Pd6Ca2Si (0001) surface (R-3m), 15.1-Å-thick slab by HISS -> E_vac − EF 4.36 eV
YLa2Si2 (100) surface (P4/mbm), top layer La, then Si by r²SCAN -> E_vac − EF 2.69 eV